Simulation summary

| Crystal | Symmetry | Functional | Result |
|---|---|---|---|
| BiInMoO6 | P-31c | r2SCAN meta-GGA | per-atom electron population of the occupied Bi(6s) states 1.8; VBM-referenced center of mass of the occupied Bi 6s partial DOS -8.66 eV; per-atom electron population of the occupied Bi(6p) states 1.1; VBM-referenced center of mass of the occupied Bi 6p partial DOS -4.43 eV; per-atom electron population of the occupied In(5s) states 0.5; VBM-referenced center of mass of the occupied In 5s partial DOS -5.67 eV |
| V4MoFe | P4/mmm | r2SCAN meta-GGA | per-atom electron population of the occupied V(3d) states 3.9; occupied V 3d band center relative to the Fermi level -1.60 eV; per-atom electron population of the occupied Mo(4d) states 5.4; occupied Mo 4d band center relative to the Fermi level -2.22 eV; per-atom electron population of the occupied Fe(3d) states 6.8; occupied Fe 3d band center relative to the Fermi level -2.60 eV |
| Mn5CrO12 | C2/m | r2SCAN+U+rVV10 | per-atom electron population of the occupied Mn(3d) states 4.8; VBM-referenced center of mass of the occupied Mn 3d partial DOS -4.18 eV; per-atom electron population of the occupied Cr(3d) states 3.9; VBM-referenced center of mass of the occupied Cr 3d partial DOS -3.07 eV; per-atom electron population of the occupied O(2p) states 4.8; VBM-referenced center of mass of the occupied O 2p partial DOS -3.20 eV |
| CsLuMgSe3 | Cmcm | r2SCAN+rVV10 | per-atom electron population of the occupied Cs(5p) states 6.0; VBM-referenced center of mass of the occupied Cs 5p partial DOS -7.81 eV; per-atom electron population of the occupied Lu(5d) states 1.9; per-atom electron population of the occupied Lu(4f) states 14; VBM-referenced center of mass of the occupied Lu 4f partial DOS -4.13 eV; per-atom electron population of the occupied Se(4p) states 5.0 |
| C2H12B2N2 | P21/c | r2SCAN+rVV10 | per-atom electron population of the occupied N(2p) states 4.0; VBM-referenced center of mass of the occupied N 2p partial DOS -5.76 eV |
| Sr2Cu4AgAs3 | P-4m2 | r2SCAN meta-GGA | per-atom electron population of the occupied Cu(3d) states 9.8; occupied Cu 3d band center relative to the Fermi level -3.07 eV; per-atom electron population of the occupied Ag(4d) states 9.9; occupied Ag 4d band center relative to the Fermi level -5.44 eV; per-atom electron population of the occupied As(4s) states 1.7; occupied As 4s band center relative to the Fermi level -11.36 eV |
| Sc4TiN4 | I4/m | r2SCAN meta-GGA | per-atom electron population of the occupied Sc(3d) states 1.6; occupied Sc 3d band center relative to the Fermi level -3.37 eV; per-atom electron population of the occupied Ti(3d) states 2.5; occupied Ti 3d band center relative to the Fermi level -2.60 eV; per-atom electron population of the occupied N(2p) states 4.2; occupied N 2p band center relative to the Fermi level -4.25 eV |
| K3NaNp2Se6 | C2/m | r2SCAN+rVV10 | per-atom electron population of the occupied K(3p) states 6.0; VBM-referenced center of mass of the occupied K 3p partial DOS -13.20 eV; per-atom electron population of the occupied Np(6d) states 2.3; per-atom electron population of the occupied Np(5f) states 3.9; VBM-referenced center of mass of the occupied Np 5f partial DOS -0.71 eV; per-atom electron population of the occupied Se(4p) states 4.7 |